Calculated properties

r2SCAN with HSE06 band edges gives a V_Ba center in Ba1 O3 Zn2 in Immm (at the allowed chemical potentials that minimize its formation energy) a ΔEf(q = 0) with the Fermi energy at the VBM of 3.44 eV and a ΔEf(q = -2) with the Fermi energy at the VBM of 3.74 eV.
r2SCAN+rVV10 gives Cd1 Se6 Tl2 U2 in C2/m a 6s orbital population per Tl atom (occupied states) of 1.9, an occupied Tl 6s band centre relative to EF of -5.08 eV, a 6p orbital population per Tl atom (occupied states) of 0.9, a 4d orbital population per Cd atom (occupied states) of 10, an occupied Cd 4d band centre relative to EF of -9.08 eV and a 6d orbital population per U atom (occupied states) of 2.4.
HSE06 + spin-orbit coupling predicts that electrons in Cd3O2S in Cc has a thermopower at 300 K for a doping level of 1e+18 cm⁻³ of -255 μV/K, a thermopower at 300 K for a doping level of 1e+19 cm⁻³ of -95 μV/K and a thermopower at 300 K for a doping level of 1e+20 cm⁻³ of -26 μV/K.
r2SCAN+rVV10 predicts that P4/mmm Ba2Nb5O9(001) on P63/mmc AuSn(10-11) has a work of separation of 1.25 J/m², a minimum interfacial distance of 2.65 Å and a work function difference (Ba2Nb5O9 minus AuSn) of -2.66 eV.
HSE predicts that Rb2CuRhCl6 in Fm-3m has a calculated VBM–CBM gap of 1.47 eV.
r2SCAN+rVV10 gives a self-trapped electron polaron in In2 Se3 in Imm2 (remark: no self-trapped carrier was found) a trapping energy of 0.00 eV.
r2SCAN with HSE06 band edges gives a Cd_i center in C1 Cd1 N2 in R-3m (remark: further charges may be stable) a ZPL position for electron capture by a center of charge +2 of 2.35 eV, a structural relaxation energy after a defect of charge +2 captures an electron of 1.24 eV, an avg. phonon energy (e⁻ capture at q = +2) of 36 meV, a PL band maximum ħω_max for radiative capture of a CBM electron in charge state +2 of 1.10 eV and a luminescence band width at 300 K for capture of an electron by the defect with charge +2 of 0.64 eV.
r²SCAN gives Ga2 S5 Sn2 in Pna21 a calculated Eg (nonpolar reference) of 0.45 eV.
r2SCAN + spin-orbit coupling gives holes in γ-Y2Si2O7 in P21/c a thermopower at 900 K for a doping level of 1e+18 cm⁻³ of 832 μV/K, a thermopower at 900 K for a doping level of 1e+19 cm⁻³ of 633 μV/K, a thermopower at 900 K for a doping level of 1e+20 cm⁻³ of 435 μV/K and a thermopower at 900 K for a doping level of 1e+21 cm⁻³ of 241 μV/K.
HSE06 + spin-orbit coupling predicts that free carriers (electrons) in B3 Ca1 Ga1 O7 in Cmme has a thermopower at 300 K for a doping level of 1e+18 cm⁻³ of -425 μV/K, a thermopower at 300 K for a doping level of 1e+19 cm⁻³ of -233 μV/K and a thermopower at 300 K for a doping level of 1e+20 cm⁻³ of -80 μV/K.
r²SCAN gives Ir1 Ni7 in Fm-3m a magnetic moment of 0.73 μB per atom.
r²SCAN predicts that EuSnF7 in P21 has a maximum phonon frequency of 645 cm⁻¹, a zone-center wavenumber νLO of the highest longitudinal mode of 636 cm⁻¹, an average phonon frequency ⟨ω⟩ of 264 cm⁻¹, a θD (from mean phonon frequency) of 507 K, a largest phonon band gap of 64 cm⁻¹ and a zero-point energy correction of 49.1 meV atom⁻¹.
HSE predicts that a nearest-neighbor H_i–O_i pair in sapphire (Al2O3) (remark: the host may rearrange around H_i–O_i(+3); shallow levels aren't counted) has a highest charge state in which the defect is stable of 3 e.
r²SCAN predicts that N1 S1 Sc2 in P63/mmc has a ρ_calc of 3.93 g/cm3, a ΔE vs. competing phases of 36 meV atom⁻¹, a cohesive energy of 6.07 eV atom⁻¹ and a density of states at the Fermi level of 0.42 per eV per atom.
r2SCAN+rVV10 gives As1 Ba1 Cu1 Se3 in P21/m a cell volume per atom of 24.8 Å3/atom.
HSE predicts that B5 Ca1 F3 O7 in Cmc21 has an electronic part of the relative permittivity (εel) of 2.31, a n of 1.52, a n_max − n_min of 0.092, a sub-bandgap reflectance of 0.043 and an electronic contribution to the polarizability of 11.9 Å³ per formula unit.
MS0 predicts that As3 Bi4 Ga8 Sb1 in P3m1 (remark: doubtful: it includes the strain energy of another functional's geometry) has an E_form of -0.06 eV atom⁻¹.
HSE06 + spin-orbit coupling gives free carriers (electrons) in Al1 Cu1 Se1 Te1 in Cc a maximum S²σ/τ at 300 K of 11 ×10¹⁰ W/(m K² s), a maximum S²σ/τ at 600 K of 40 ×10¹⁰ W/(m K² s) and a maximum S²σ/τ at 900 K of 77 ×10¹⁰ W/(m K² s).
HSEsol predicts that Cu2 Fe1 Rh1 (100) in I-4m2 (7.3 Å thin film) has a vacuum work function of 4.45 eV.
r²SCAN predicts that MgZr2Pd3 in P4/mmm has an unscreened intraband plasma energy of 5.09 eV, a lowest principal unscreened plasma frequency of 4.01 eV, a first (lowest) plasmon energy of 11.86 eV, a quasi-static Q_LSPR (−ε1/ε2) at 633 nm of 0.72, a total solar absorptance of an opaque surface of 35 % and a visible transmittance T_vis at a film thickness of 10 nm of 44 %.
r2SCAN+rVV10 predicts that Mn1 Sb1 Te3 Tl1 in P21/m has a convex hull distance ΔE_hull of 15 meV atom⁻¹, a cohesive energy of 3.02 eV atom⁻¹, a ρ_calc of 6.40 g/cm3 and a formation energy E_f calculated with spin–orbit coupling (SOC) of -0.307 eV atom⁻¹.
r²SCAN gives Gd4 O12 Zr3 in P-1 an effective mass of electrons of 2.30 m_e.
r²SCAN gives Ag3 Se4 V1 in P-43m a ρ_calc of 4.901 g/cm3, an average nearest-neighbour interatomic distance of 2.457 Å, a cell parameter a of 6.162 Å and a mean V-site bond distance (CN = 4) of 2.380 Å.
MACE-MPA-0+D3(BJ) (machine-learned potential) predicts that Al1 Cu2 Ga1 O4 in R-3m has a softest optical mode frequency at q = 0 (negative if unstable) of 60.42 cm⁻¹.